DFT results

Ti4Ir3Pd (space group Pmma) | r²SCAN | maximum ρλ over the transport axes 18.7 ×10⁻¹⁶ Ω m²
Y3Ir2Si4 (space group C2/m) | r²SCAN | maximum ρλ over the transport axes 36.3 ×10⁻¹⁶ Ω m²
Zr2AuGe2 (space group P4/mbm) | r²SCAN | maximum ρλ over the transport axes 46.9 ×10⁻¹⁶ Ω m²